{"compound": "cubic Ba2BiScO6", "space_group": "Fm-3m", "method": "r²SCAN", "volume of the conventional unit cell [Å³]": 589.2, "number of formula units Z": 4}
{"compound": "orthorhombic Ag3Pd5", "space_group": "Imm2", "method": "r²SCAN", "volume of the conventional unit cell [Å³]": 251.8, "number of atoms in the cell": 16}
{"compound": "orthorhombic IrPtAl2", "space_group": "Pmmm", "method": "optB88-vdW", "volume of the conventional unit cell (Z = 1) [Å³]": 58.01, "volume per atom [Å³]": 14.50}
{"compound": "triclinic SbPS", "space_group": "P1", "method": "rVV10", "volume of the conventional unit cell (6 atoms) [Å³]": 161.4}
{"compound": "BiVO2Se2", "space_group": "P-6m2", "method": "PBE+D3(BJ)", "volume of the conventional unit cell [Å³]": 99.05, "number of atoms in the cell": 6}
{"compound": "Ba2BiCoO5", "space_group": "Ima2", "method": "r2SCAN+U", "volume of the conventional unit cell (36 atoms) [Å³]": 605.5}
{"compound": "trigonal Sn3Ti2SSe9", "space_group": "P3m1", "method": "rev-vdW-DF2", "volume of the conventional unit cell (Z = 1) [Å³]": 362.4}
{"compound": "cubic YCrNi4", "space_group": "F-43m", "method": "GGA-PBEsol", "volume of the conventional unit cell [Å³]": 319.2, "number of atoms in the cell": 24}
{"compound": "tetragonal ZnPbSe2", "space_group": "P4/mmm", "method": "GGA-PBEsol", "volume of the conventional unit cell [Å³]": 94.96, "number of formula units Z": 1}
{"compound": "hexagonal ScBeZn", "space_group": "P-6m2", "method": "r²SCAN", "volume of the conventional unit cell [Å³]": 46.23, "number of atoms in the cell": 3}
{"compound": "tetragonal BaMnAlIn2", "space_group": "P4/mmm", "method": "PET-OMat-S (machine-learned potential)", "volume of the conventional unit cell [Å³]": 127.1, "number of formula units Z": 1}
{"compound": "tetragonal MgCdSn2F12", "space_group": "I4/mmm", "method": "r²SCAN", "volume of the conventional unit cell [Å³]": 563.0, "number of atoms in the cell": 32, "volume per atom [Å³]": 17.59}
{"compound": "cubic EuRh3B", "space_group": "Pm-3m", "method": "GGA-PBE", "volume of the conventional unit cell [Å³]": 76.15, "number of formula units Z": 1}
{"compound": "triclinic Ba2Fe5O10", "space_group": "P1", "method": "r2SCAN+U", "volume of the conventional unit cell [Å³]": 243.1, "number of atoms in the cell": 17}
{"compound": "beta-strontium disilicide", "method": "CHGNet 0.3.0 (machine-learned potential)", "volume of the conventional unit cell (Z = 4) [Å³]": 279.1}
{"compound": "tetragonal Zr2GeO6", "space_group": "I4/mmm", "method": "rigid-ion Morse (force field)", "volume of the conventional unit cell [Å³]": 187.6, "number of atoms in the cell": 18, "volume per atom [Å³]": 10.42}